Simulation summary

1. amorphous Ta2O5, Mo on Ta's site: HSE (remark: this method failed its lab check; a learned potential made the glass) CTL standard deviation across sites, (+1/0), relative to E_VBM 0.35 eV, CTL standard deviation across sites, (0/-1), relative to E_VBM 0.34 eV, CTL standard deviation across sites, (-1/-2), relative to E_VBM 0.29 eV